DFT results

r²SCAN gives PtAu₃Zn₈ in Fmmm, no. 69 an elastic constant C44 of 20.8 GPa, an elastic constant C55 of 14.8 GPa and an elastic constant C66 of 6.9 GPa.